DFT-r2SCAN predicts that Rh6Mg5P (Immm) has a field gradient Vzz (P) of 1.86 ×10²¹ V/m² and a field gradient's asymmetry (P) of 0.74. r2SCAN+rVV10 predicts that monolayer ZrSe2 on Au(100) has a unrelaxed work of separation of 0.722 J/m², a spacing of 2.63 Å, a work function of the contact of 5.18 eV and a change of vacuum level on adding the sheet of -0.0588 eV. r2SCAN+rVV10 with HSE06 band edges gives a selenium monovacancy in InAgTeSe (I212121) (defect formation energy minimized over growth conditions) a formation energy with Fermi level at valence band top (charge +2) of 1.30 eV, a formation energy with Fermi level at valence band top (charge -1) of 2.39 eV and a formation energy with Fermi level at valence band top (charge -2) of 3.59 eV. r2SCAN+rVV10 gives Mg(0001) deposited on CuAl2(110) a work of separation of 1.66 J/m², a shortest distance across of 2.64 Å and a contact potential of -0.519 eV. DFT-r2SCAN gives ZrPd3 (P63/mmc) a wavelength (dip in reflectance) of 740 nm and a reflectance (dip in reflectance) of 47 %. DFT-HSE06 gives ordered Al0.5In0.5P0.25As0.25Sb0.5 (Fmm2) a lattice constant a of 8.512 Å, a lattice constant b of 8.624 Å, a lattice constant c of 12.16 Å, a density of 4.708 g/cm³, a mean distance to the nearest neighbour of 2.536 Å and a shortest distance from P to its first shell of neighbours of 2.433 Å. DFT-r2SCAN gives YCu6O8Br (Fm-3m) a states at the Fermi level per eV per atom of its element (Y 4d) of 0.009, a states at the Fermi level per eV per atom of its element (Cu 3d) of 0.13, a states at the Fermi level per eV per atom of its element (Br 4p) of 0.026 and a states at the Fermi level per eV per atom of its element (O 2p) of 0.12. r2SCAN+U predicts that V2Tm2O7 pyrochlore has a mean spins with what they induce (V) of 1 μB. r2SCAN+U+rVV10 predicts that RbCoAsCl6 (C2) has a mean electron effective mass of 47.00 m_e. r2SCAN+D4 gives a neutral barium monovacancy (next to 1 I and 10 P) in Ba2P7I (P21/m) (supercell of 40 atoms) a largest spin moment on one atom of 0.113 μB. r2SCAN+rVV10 gives Ru(0001) in contact with zircon-type ZrSiO4(101) (remark: this method failed a lab check: a work of adhesion's change between two substrates) a work of separation of 1.35 J/m², a work of adhesion (at most twice the metal's surface energy) of 1.35 J/m² and a contact angle of 126 degrees. rVV10 predicts that NbCo (P4/mmm) has a volume of 14.5 Å³/atom.